Crystal	Space group	Case	Method	Remark	Result
Mn2CoAl	F-43m	neutral Mn vacancy, site 4a at 0 0 0, Mn-rich	DFT-r2SCAN	-	defect formation energy 0.88 eV
Ca₃Sc₂O₆	I4/mmm	-	DFT-HSE06	-	volume 13.7 Å³/atom
Ti₈N₄O	P-4m2	P replacing N (site 2 of 3), on 1 of 8 sublattice sites	DFT-HSE06	-	substitution energy 3.56 eV
CrFeIr₂	Pmmm	-	r2SCAN + spin-orbit coupling	-	magnetic anisotropy constant 10.5 MJ/m³; magnetic anisotropy energy 1.8 meV per magnetic atom
hexagonal La2O3	P-3m1	Ti on La's site	DFT-HSE06	-	emission width at 300 K (hole capture at charge 0) 0.79 eV
Y₆SiTe₅	C2/m	-	r2SCAN+rVV10	-	bulk modulus 64 GPa
Ca₂MgSbAs	Cmc2₁	-	r2SCAN+rVV10 shifted to the HSE06 gap	-	refractive index at 589 nm (along a) 3.39; refractive index at 589 nm (along b) 3.63; refractive index at 589 nm (along c) 3.55
ZnIrF6	R-3	(10-11) surface, ending in half a plane of Zn over F, from the bulk band edges	DFT-r2SCAN	-	surface ionization energy 7.47 eV
Ag₄SnP₁₀	R3m	-	r2SCAN + spin-orbit coupling	The undoped crystal's own electrons and holes change the coefficient by 10 μV/K or more up to 10²⁰ per cm³ at 300 K, up to 10²⁰ at 600 K and up to 10²⁰ at 900 K, and the second set's often at heavier doping and lower temperature too. Those values, of which some even have their sign reversed, hang on the overlap, and on giving electrons and holes the same relaxation time. r2SCAN can close a real gap. HSE06 gives these bands no gap	undoped Seebeck coefficient (300 K) 4 μV/K; undoped Seebeck coefficient (600 K) -1 μV/K; undoped Seebeck coefficient (900 K) -11 μV/K
Ca₃InSb₃	Pnma	-	r2SCAN+rVV10	-	mean Bader charge (Ca) 1.42 e; mean Bader charge (In) 0.30 e; mean Bader charge (Sb) -1.52 e
CaLaFeO₄	I4mm	-	r2SCAN+U	-	energy above hull 61 meV/atom; density 5.43 g/cm³
TlCdVF₆	Imma	-	r2SCAN+U	-	quadrupole coupling size (V) 9.43 MHz; highest NQR line (V) 2.02 MHz